Calculated properties

When a substitutional O impurity at the As site in AgGa₃As₂Se₂ [P4̄m2, No. 115] (growth conditions most conducive to defect formation) is calculated with r2SCAN with HSE06 band edges, the formation energy at the VBM for charge state +1 is 1.81 eV, the formation energy at the VBM for charge state 0 is 2.52 eV and the formation energy at the VBM for charge state -1 is 3.50 eV.
When CaMg₃Br₈ [R3̄m, No. 166] is calculated with r2SCAN+rVV10, the hull distance is 16 meV atom⁻¹, the E_coh is 3.47 eV per atom and the calculated density is 3.71 g/cc.
When elpasolite Cs₂NaYbF₆ is calculated with HSE06+BSE, the electron–hole binding energy of the lowest direct excitonic state is 1.485 eV and the index of refraction n at a wavelength of 589 nm accounting for electron-hole attraction is 1.590.
When Rh₂RuTe₆ [C2/m, No. 12] is calculated with r2SCAN+rVV10, the calculated density is 8.39 g/cc, the signed distance to the hull of all other phases (positive above) is 21 meV atom⁻¹, the E_coh is 4.14 eV per atom and the Fermi-level density of states is 0.23 per eV per atom.
We ran r2SCAN+U on Mn2Al4Si5O18 [Cccm] (at 300 K) and found that its frequency ω at which the normalized cumulative κ_L of 100 nm grains reaches 50% is 78 cm^-1 and its frequency ω at which the normalized cumulative κ_L of 100 nm grains reaches 90% is 291 cm^-1.
When Rh on Hg's site in HgRh2Se4 [Fd-3m] is calculated with r2SCAN with HSE06 band edges, the ZPL energy for hole capture by the -1 charge state is 0.75 eV, the lattice reorganization energy λ (h⁺ capture, initial q = -1) is 0.07 eV, the emission peak energy for radiative hole capture in charge state -1 is 0.68 eV and the luminescence band width at 300 K for capture of a hole by the defect with charge -1 is 0.14 eV.
When BPSe₄ [I4̄, No. 82] is calculated with r2SCAN, the highest polar LO phonon frequency is 609 cm^-1.
We ran r2SCAN on Nb₂Se [P4/nmm, No. 129] and found that its mean interband contribution to Im ε between 800 and 2500 nm is 38.3, its ⟨σ_abs⟩/V over the 700–1350 nm band for a small sphere in H₂O is 4.4 μm² per μm³ and its ⟨σ_abs⟩/V over the 400–700 nm band for a small sphere in H₂O is 14.2 μm² per μm³.
We ran r2SCAN+rVV10 on C₁₃H₉NO₄ [P1̄, No. 2] and found that its splitting of the top two valence bands is 0.12 eV.
We ran r2SCAN+U on perovskite TlCoF₃ and found that its modulus of rigidity (G) is 35.2 GPa, its Young's modulus E is 92.9 GPa, its Poisson's ratio σ is 0.32, its calculated density is 7.52 g/cc, its bulk modulus is 85.3 GPa and its universal anisotropic index is 0.02.
We ran HISS on AlPd2 [I4/mmm] and found that its minimum optical phonon frequency ω_min at the Γ point (imaginary modes negative) is 116.0 cm^-1.
When the complex formed by a native O interstitial and a substitutional S impurity at the O site in baddeleyite-type hafnium(IV) oxide is calculated with HSE06 (remark: S_O–O_i(+6) has rearranged away from the named sites; S_O–O_i(+6) may not be converged; S_O(+8) may not be converged), the E_bind (Fermi level at the host's own trapped hole's level, positive if bound) is 1.12 eV.
We ran r2SCAN on ScRuRh2B [P4/mmm] and found that its incompressibility is 219 GPa.
We ran r2SCAN+rVV10 on WSSe monolayer (Se side down)/Al (111) and found that its W_ad (unrelaxed) is 0.366 J/m^2, its interfacial separation d_int is 3.46 Å, its work function Φ of the contact is 4.18 eV and its ΔE_vac on adding the sheet is 0.714 eV.
When HgP [R3̄m, No. 166] is calculated with r2SCAN+rVV10 shifted to the HSE06 gap, the static index of refraction (electronic only) is 5.08, the electronic part of the relative permittivity (ε_el) is 25.8, the n(589 nm) is 3.75, the birefringence in the long-wavelength limit is 0.815, the optical anisotropy Δn (589 nm) is 0.341 and the direct optical absorption onset E_onset at 1 μm⁻¹ is 0.87 eV.
When Mn3PS8 [R-3m] (at 600 K) is calculated with r2SCAN+rVV10, the median heat-carrier speed in the least thermally conductive direction is 1.7 km s⁻¹ and the median phonon scattering time for heat-carrying modes in the direction of poorest heat conduction is 24 ps.